Crystal, Space group, System, Method, Remark, Result
trigonal Ir2Ni, "P-3m1, no. 164", -2% [11-20] uniaxial strain, MACE-MPA-0 (machine-learned potential), -, lowest q = 0 optical phonon frequency ν_opt (minus sign if imaginary) 88.69 cm^-1
rhombohedral BaO11Ta4, "R32, no. 155", -, DFT-r2SCAN, -, volume 13.2 Å³/atom
monoclinic Ba6Co4La2O15, "Cc, no. 9", -, r2SCAN+U, -, cobalt 3d occupation number per atom 6.9; Co 3d-band center vs. VBM (occupied states) -4.43 eV; oxygen 2p occupation number per atom 5.2; O 2p-band center vs. VBM (occupied states) -2.14 eV
rhombohedral HS2Ta, "R3m, no. 160", "sheet, 1 ML", SCAN, -, surface electron affinity 4.06 eV
hexagonal La2O3, "P-3m1, no. 164", C substituting for La, PBE0, C_La(-3) can rearrange into a lower defect; C_La can rearrange into a lower defect; the host may rearrange around C_La(-4); the host may rearrange around C_La(-3), (4-/3-) level relative to the valence band maximum 4.70 eV
Sr2ZnPAs, Cmc21, -, DFT-HSE06, -, calculated bandgap energy 1.23 eV
HfMnB4, Pbam, compare: mixture, PBEsol against the same mixture relaxed again, -, E(compound) − E(competing-phase mixture) in PBEsol 12 meV per atom
Pt2B, P63/mmc, -, DFT-HSE06, -, a 2.911 angstrom; c 10.345 angstrom
tetragonal Al3As2CuTe2, "P-4m2, no. 115", -, DFT-PBEsol, -, compression modulus 65 GPa
NaFe(SeO4)2, C2/m, -, r2SCAN+U and HSE06, -, ε(0) 9.2
BeCdGe2Bi4, I-4, -, DFT-r2SCAN, -, lowest q = 0 optical phonon frequency ν_opt (minus sign if imaginary) 32.71 cm^-1
tetragonal O6PbSn2Sr, "I-42m, no. 121", -, MN15-L, -, calculated minimum vertical band gap 3.317 eV